Calculated properties

KFeNp2S4 (Cmcm, no. 63); r²SCAN; largest on-site spin moment (sphere-integrated): 3.59 μ_B
CoPd5Cu6 (Immm, no. 71); r²SCAN; largest on-site spin moment (sphere-integrated): 1.97 μ_B
Y3MoO6 (R-3, no. 148); r2SCAN+U; largest on-site spin moment (sphere-integrated): 1.82 μ_B